DFT (r2SCAN) gives Co$_5$NiGa$_6$ intermetallic in Cmmm a V$_{zz}$(Ni) of -1.38 ×10²¹ V/m², an EFG asymmetry (Ni) of 0.20, an abs(C$_Q$) for Ni of 5.39 MHz and a maximum nickel nuclear quadrupole resonance (NQR) frequency of 2.71 MHz.

r2SCAN+rVV10 with HSE06 band edges predicts that the point defect Ni$_\text{Mg}$ in magnesium aluminum sulfide (Mg$_2$Al$_2$S$_5$) in P$\bar{3}$m1 has a ZPL energy for electron capture by the +1 charge state of 2.35 eV, a Franck–Condon relaxation energy on electron trapping by the +1 charge state of 0.64 eV, an avg. phonon energy (e⁻ capture at q = +1) of 37 meV, a lower bound on the HR factor for electron capture at charge +1 of 17.3, a classical electron capture barrier for charge state +1 of 1.15 eV and a luminescence peak if a centre of charge +1 captures an electron radiatively of 1.71 eV.

DFT (r2SCAN) gives TaNbMn$_2$ intermetallic in P4/mmm a volume per atom of 14.2 A^3/atom.

HSE06+D3 gives C$_6$H$_2$Cl$_2$O$_4$ in P2$_1$/c a calculated band gap of 2.05 eV.

PBEsol+DMFT at 600 K with a fixed double counting, paramagnetic predicts that titanium carbide (Ti$_8$C$_5$) in R$\bar{3}$m has a gap in the paramagnetic DMFT spectral function of 0.0 eV, a m*/m$_{band}$ (DMFT) of 1.10, a Sommerfeld coefficient γ per formula unit from DMFT of 6.9 mJ/(mol K²), a largest instantaneous local magnetic moment along one axis from DMFT of 1.56 Bohr magnetons and a maximum persistent local magnetic moment along one axis in the paramagnetic state (DMFT) of 0.10 Bohr magnetons.

r2SCAN+rVV10 predicts that tristrontium diarsenide (Sr$_3$As$_2$) in I$\bar{4}$2d has a nearest-neighbour Sr–As distance of 3.05 Å.

DFT (r2SCAN) predicts that CsSnFBr$_2$ in P2$_1$/m (external pressure of 1.5 GPa) has a lowest Γ-point phonon frequency excluding acoustic modes (imaginary reported as negative) of 29.16 cm⁻¹.

DFT (r2SCAN) predicts that La$_2$Ni$_2$SbAs in P$\bar{6}$m2 has an As 4p partial density of states at the Fermi level per eV per As atom of 0.084.

DFT (r2SCAN) predicts that Sr$_2$Ag$_3$In$_4$Sn intermetallic in P$\bar{4}$m2 has an elastic constant C$_{11}$ of 74.0 GPa, an elastic constant C$_{12}$ of 28.5 GPa, an elastic constant C$_{13}$ of 45.9 GPa, an elastic constant C$_{33}$ of 82.2 GPa and an elastic constant C$_{66}$ of 21.4 GPa.

DFT (r2SCAN) predicts that RhPtSi in F-43m has a formation energy of -0.87 eV/atom.

r2SCAN+rVV10 gives Na$_2$S·5H$_2$O in Cmcm (remark: without LO-TO splitting) a maximum zone-center phonon frequency (no LO-TO splitting) of 3541 cm⁻¹.

r2SCAN+rVV10 gives vanadium tungsten sulfide (V$_3$WS$_6$) in P6$_3$22 a B$_0$ of 89 GPa.

hybrid DFT (HSE06) gives Ra$_2$BrCl$_3$ in P$\bar{4}$m2 a calculated band gap of 6.02 eV.

DFT (r2SCAN) gives Ba3ZnGa3 in C2/m a formation energy of -0.40 eV/atom.

r2SCAN+D3(BJ) predicts that CaMgSbI in R-3m has an average electron effective mass of 0.38 m_e.

r2SCAN+rVV10 shifted to the HSE06 gap gives N$_2$S$_3$O$_2$ in C2/c a calculated absorption onset energy minus bandgap of 0.16 eV, a photon energy hν at the 10 per micron onset of direct absorption of 2.34 eV, a coefficient of direct absorption for 589 nm light of 0.00 per μm and a photovoltaic efficiency limit of a 0.5 μm film from direct optical transitions of 15.1 %.